DFT results

According to r2SCAN + SOC, p-type transport in Ba$_2$Bi$_2$S$_5$ [C2/m] (remark: The undoped crystal's own electrons and holes change the coefficient by 10 μV/K or more up to 10¹⁸ per cm³ at 900 K, and the second set's often at heavier doping and lower temperature too. Those values hang on the gap, and on giving electrons and holes the same relaxation time. r2SCAN usually makes a gap too narrow. HSE06 gives these bands a gap of 1.28 eV) has a highest power factor over relaxation time (with a coefficient of at least 100 microvolt per K, 300 K) of 14 ×10¹⁰ W/(m K² s).
According to r2SCAN, NiAuZn [I4mm] has an energy of formation of -0.11 eV/atom.